First-principles data

When Rb6FeO4 in P63mc is calculated with PBE+U, the conventional cell volume (22 atoms) is 572.4 Å³.
When Ag7AuAl2Sb in Cm is calculated with DFT-r2SCAN, the conventional cell volume (Z = 2) is 388.5 Å³ and the volume per atom is 17.66 Å³.
When Heusler Pd2ZrAl in Fm-3m is calculated with DFT-r2SCAN, the conventional cell volume (16 atoms) is 265.0 Å³.
When NaSnP in R3m, rhombohedral is calculated with MACE-MPA-0 (machine-learned potential), the conventional cell volume (hexagonal axes) is 230.7 Å³ and the number of atoms in the cell is 9.
When Ti4Mn3Fe5 in P-3m1 is calculated with DFT-r2SCAN, the conventional cell volume is 160.0 Å³, the number of atoms in the cell is 12 and the volume per atom is 13.33 Å³.
When MgZr(BO3)2 in R-3, rhombohedral is calculated with DFT-PBE, the conventional cell volume (hexagonal axes) is 305.4 Å³ and the number of atoms in the cell is 30.
We ran MS2 on ordered GaSb0.25As0.75 in P-43m, cubic and found that its conventional cell volume is 194.5 Å³ and its number of atoms in the cell is 8.
We ran r2SCAN+rVV10 on BaCaZnCd in F-43m, cubic and found that its conventional cell volume is 492.0 Å³ and its number of formula units Z is 4.
When CH4N2Se in Pnma, orthorhombic is calculated with PET-OMat-S+D3(BJ) (machine-learned potential), the conventional cell volume (Z = 4) is 365.4 Å³.
When Cr2NiCu in P4/mmm, tetragonal is calculated with DFT-PBEsol, the conventional cell volume is 44.57 Å³ and the number of formula units Z is 1.
We ran PET-OMat-S (machine-learned potential) on YV2CoH6 in Amm2, orthorhombic and found that its conventional cell volume is 163.3 Å³, its number of formula units Z is 2 and its volume per atom is 8.166 Å³.
We ran DFT-r2SCAN on o-HfO2 in Pca21, orthorhombic and found that its conventional cell volume (12 atoms) is 131.7 Å³ and its volume per atom is 10.98 Å³.
When SrH2Cl4 in Fdd2, orthorhombic is calculated with DFT-r2SCAN, the conventional cell volume is 1448 Å³ and the number of formula units Z is 8.
When Sn8W8O33 in P1, triclinic is calculated with r2SCAN+U, the conventional cell volume is 667.9 Å³ and the number of formula units Z is 1.
When Mn3FeHg2Al2 in Fmmm, orthorhombic is calculated with DFT-PBEsol, the conventional cell volume is 460.9 Å³ and the number of formula units Z is 4.
When TiV3O6 in R3m, rhombohedral is calculated with DFT-PBE, the conventional cell volume (hexagonal axes) is 598.3 Å³, the number of formula units Z is 3 and the volume per atom is 19.94 Å³.